Calculated properties

Calculations on Rb₂CaHg₂Se₄ in No. 12 with r²SCAN+rVV10 yield a m_h at 12° to [001] of 0.78 m0, a hole mass along the b-axis of 0.99 m0 and a hole effective mass m_h* at 12° from the (100) normal of 1.7 m0.
With r²SCAN+rVV10 with independent particles and HSE06's gap, we obtain for Mg₂TeSe in No. 156 a variation of the optical absorption onset with polarisation of 0.54 eV, an IPA optical dielectric constant of 4.84, a theoretical maximum solar cell efficiency for a film 500 nm thick of 4.6 % and a linear absorption coefficient at a wavelength of 589 nm of 0.00 per μm.
With r²SCAN+rVV10, we obtain for a-Zr₀.₈₃Hf₀.₁₇O₂ (remark: a learned potential made the glass) a Cahill minimum lattice thermal conductivity at 300 K of 1.0 W m-1 K-1, a Cahill-Pohl minimum thermal conductivity at high temperature of 1.2 W m-1 K-1, a P-wave velocity V_P of 5.69 km/s and a transverse acoustic velocity of 3.00 km/s.
With r2SCAN meta-GGA, we obtain for an In(101) slab in No. 139 (top layer In, then In) an isotropic surface stress f (tensile positive) of 1.1 N/m.